Calculated properties

Task: estimate the HSEsol result for SnMoO$_{4}$F$_{2}$ in P$\bar{1}$.
Answer: net moment 0.00 μB/formula unit

Task: estimate the r²SCAN result for SrRh$_{2}$O$_{4}$ in P2$_{1}$/m.
Answer: net magnetic moment 0.00 μB per formula unit

Q: What does r²SCAN give for Yb$_{4}$Zr$_{3}$TiO$_{12}$ in P$\bar{1}$ (remark: the magnetic order is undecided)?
A: The magnetic moment is 0.00 μB per formula unit.

Task: estimate the PBE+U result for Gd5Co2In4 in Pbam (remark: another spin order may be lower).
Answer: magnetic moment per formula unit 36.14 μB